Calculated properties

Crystal & Space group & Theory & Result \\
\hline
MoTa2HfC4 & Pmm2 & r2SCAN & conventional cell volume (Z = 1) 89.96 Å³ \\
RaTeF & C2/m & r2SCAN+rVV10 & unit cell volume (12 atoms) 354.4 Å³ \\
Al5PAs2Sb2 & Imm2 & PET-OMat-S (machine-learned potential) & cell volume V 508.0 Å³; number of atoms in the cell 20; volume per atom 25.40 Å³ \\
AlScSi2O7 & C2 & PBEsol & unit cell volume 230.5 Å³; number of formula units Z 2 \\
Pb3CdSe4 & I-42m & MS-PBEl & unit cell volume 603.1 Å³; number of formula units Z 2; volume per atom 37.69 Å³ \\
GaPd2Ac & Pnma & r2SCAN & unit cell volume 337.4 Å³; number of formula units Z 4 \\
InZnPd4Sc2 & R-3m & PET-OMAD-S (machine-learned potential) & conventional cell volume (hexagonal axes, 24 atoms) 389.5 Å³ \\
Ga5In2P6Sb & R3m & PBEsol & volume of the conventional unit cell (hexagonal axes) 953.5 Å³; number of formula units Z 3 \\
Y2CN2O2 & P-3m1 & LDA & volume of the unit cell (7 atoms) 92.41 Å³ \\
PdPtTe3 & R-3m & rev-vdW-DF2 & cell volume (hexagonal axes) 721.8 Å³; number of atoms in the cell 30 \\
RbZn2AlS4 & I-42m & PET-MAD-S 1.6+D3(BJ) (machine-learned potential) & conventional cell volume (Z = 2) 353.9 Å³ \\
Fr2InCmCl6 & Fm-3m & HSEsol & volume of the unit cell 1469 Å³; number of atoms in the cell 40; volume per atom 36.72 Å³ \\